compound	space group	method	result
orthorhombic LiBePO₄ (lithium beryllium phosphate)	No. 33	r²SCAN	cell volume (28 atoms) 274.7 Å³
monoclinic Cu₂CdSiS₂Se₂	No. 5	GGA-PBEsol	cell volume (Z = 2) 323.2 Å³
tetragonal Ga₃Al₂As₅	No. 119	DFT-LDA	cell volume (20 atoms) 445.2 Å³
CdSc2S4	Fd-3m	HSE	cell volume 1250 Å³; number of formula units Z 8; volume per atom 22.32 Å³
tetragonal LiCu₂Ni	No. 123	HSE	cell volume (4 atoms) 46.08 Å³; volume per atom 11.52 Å³
cubic Nb₃As	No. 223	MACE-MPA-0 (machine-learned potential)	cell volume 137.8 Å³; number of atoms in the cell 8
tetragonal TaAl₃ (tantalum trialuminide)	No. 139	optB88-vdW	cell volume (16 atoms) 256.2 Å³
orthorhombic HfZr₅Ir₃	No. 69	r²SCAN	cell volume (72 atoms) 1460 Å³; volume per atom 20.28 Å³
FeCo4	P63/mmc	r²SCAN	cell volume (10 atoms) 110.4 Å³
tetragonal WAg₂Cu	No. 123	SG4	cell volume (Z = 1) 59.82 Å³
monoclinic Y₂NiIr₂	No. 15	r²SCAN	cell volume 383.4 Å³; number of formula units Z 4
MgCdHgZnTe4	C2	GGA-PBE	cell volume 546.4 Å³; number of formula units Z 2
orthorhombic MgNiF₄	No. 65	GGA-PBEsol	cell volume 131.2 Å³; number of atoms in the cell 12; volume per atom 10.93 Å³
FePt2Ni	P4/mmm	PET-OMat-S (machine-learned potential)	cell volume (Z = 1) 54.68 Å³
orthorhombic BaAu₄Cd₂	No. 58	r²SCAN	cell volume (Z = 2) 318.6 Å³
K4Au2PSb	Amm2	GGA-PBEsol	cell volume (16 atoms) 485.3 Å³
triclinic NaLi₃PbO₄	No. 2	r²SCAN	cell volume 199.1 Å³; number of formula units Z 2
orthorhombic ZrNbSi₂	No. 47	GGA-PBEsol	cell volume 65.73 Å³; number of atoms in the cell 4
orthorhombic Cu2GeSe3	Imm2	PET-OMAD-S (machine-learned potential)	cell volume 253.6 Å³; number of atoms in the cell 12
orthorhombic CaYAl₈	No. 65	GGA-PBE	cell volume (Z = 2) 409.9 Å³
trigonal V₄ZrS₁₀	No. 164	rev-vdW-DF2	cell volume 266.6 Å³; number of atoms in the cell 15
rhombohedral Mg₂GaBiO₆	No. 146	HSE	cell volume (hexagonal axes, Z = 3) 326.3 Å³
orthorhombic Pd₆Au₅Al	No. 71	MACE-MPA-0 (machine-learned potential)	cell volume (Z = 2) 393.8 Å³
tetragonal RhZn₂Ga	No. 123	r²SCAN	cell volume 54.89 Å³; number of formula units Z 1
tetragonal Ru₃CoAl₄	No. 139	MACE-MPA-0 (machine-learned potential)	cell volume 210.6 Å³; number of atoms in the cell 16
trigonal WMoN₂	No. 156	PET-MAD-S 1.6 (machine-learned potential)	cell volume 80.58 Å³; number of atoms in the cell 8
NaSb	P21/c	B3LYP	cell volume (Z = 8) 501.0 Å³
monoclinic V₂P₂O₇	No. 12	r²SCAN+rVV10	cell volume 242.4 Å³; number of atoms in the cell 22
CrC	Cmcm	PET-OMat-S (machine-learned potential)	cell volume (8 atoms) 65.01 Å³
tetragonal Ba₂Mg₂P₂O	No. 139	MACE-MPA-0 (machine-learned potential)	cell volume (14 atoms) 311.0 Å³
monoclinic NaAuSe₂	No. 14	r²SCAN	cell volume 388.8 Å³; number of atoms in the cell 16; volume per atom 24.30 Å³
monoclinic WTiSn₂Se₈	No. 12	r²SCAN	cell volume 617.1 Å³; number of formula units Z 2; volume per atom 25.71 Å³